First-principles data

PBEsol predicts that Al₃Co₂Cu [P4/mmm] has a unit cell volume of 70.69 Å³, a number of atoms in the cell of 6 and a volume per atom of 11.78 Å³.
r2SCAN predicts that Th7Al13 [P-6] has a unit cell volume (Z = 1) of 486.4 Å³.
r2SCAN+D3(BJ) gives Sc2GeI2 [R-3m] a cell volume (hexagonal axes, Z = 3) of 423.2 Å³ and a volume per atom of 28.21 Å³.
r2SCAN+rVV10 predicts that calcium hydroxybromide (Ca(OH)Br) [P6₃mc] has a cell volume V of 135.9 Å³, a number of formula units Z of 2 and a volume per atom of 16.99 Å³.
r2SCAN predicts that Mn₆NiSiTi₄ [P-3m1] has a cell volume of 171.6 Å³ and a number of formula units Z of 1.
r2SCAN+rVV10 predicts that Cr₂MnO₆Tl₂ [C2/c] has a cell volume of 659.6 Å³ and a number of atoms in the cell of 44.
PET-MAD-S 1.6 (machine-learned potential) gives Ge₅N₈Si [F-43m] a cell volume V of 536.6 Å³ and a number of formula units Z of 4.
PBEsol gives Fe4Co4Pt [Imm2] a cell volume (Z = 2) of 205.4 Å³.
PET-MAD-S 1.6 (machine-learned potential) gives Ba₂BrH₃ [P-3m1] a cell volume (Z = 1) of 130.3 Å³.
r2SCAN+rVV10 predicts that 2H-copper indium oxide [P6₃/mmc] has a unit cell volume (8 atoms) of 108.3 Å³.
LDA gives CdPb3S4 [Pm-3m] a conventional cell volume (Z = 1) of 186.3 Å³.
PBE predicts that CaCr₃O₄ [Pm-3n] has a unit cell volume of 181.4 Å³ and a number of atoms in the cell of 16.
vdW-DF2 gives Heusler Co₂FeGe a volume of the unit cell (16 atoms) of 204.3 Å³.
PBEsol predicts that WHf2SiO8 [Imm2] has a unit cell volume of 259.4 Å³, a number of atoms in the cell of 24 and a volume per atom of 10.81 Å³.
HSE06+D3 gives C₇H₆N₄Te [P-1] a cell volume V (36 atoms) of 423.3 Å³ and a volume per atom of 11.76 Å³.
SevenNet-l3i5 (machine-learned potential) gives AgLuZn [P-62m] (remark: doubtful: it relaxed to a cell whose proportions differ from the given one's by over 8%) a conventional cell volume (9 atoms) of 181.2 Å³.
HSE06 predicts that Pb2Hg2SSe3 [P3m1] has a volume of the conventional unit cell of 266.8 Å³ and a number of formula units Z of 1.
LDA predicts that Ge₂S₃Sn [I4/mmm] has a unit-cell volume of 242.2 Å³, a number of formula units Z of 2 and a volume per atom of 20.18 Å³.
MACE-MPA-0 (machine-learned potential) predicts that Cu₃NiSe₃Te [R3m] has a cell volume V (hexagonal axes) of 539.7 Å³, a number of formula units Z of 3 and a volume per atom of 22.49 Å³.
PBEsol predicts that α-PbO2 [Pbcn] has a unit cell volume of 164.6 Å³ and a number of atoms in the cell of 12.
optB86b-vdW gives GeTaS2 [P63/mmc] a unit-cell volume (Z = 2) of 155.3 Å³ and a volume per atom of 19.41 Å³.
HSE06 predicts that GdH₆Rh [R-3m] has a cell volume V (hexagonal axes, Z = 3) of 200.9 Å³.
r2SCAN gives GaPtSm [Pnma] a cell volume V (12 atoms) of 241.8 Å³.
LDA predicts that rutile ZnF2 [P42/mnm] has a unit cell volume of 67.07 Å³ and a number of formula units Z of 2.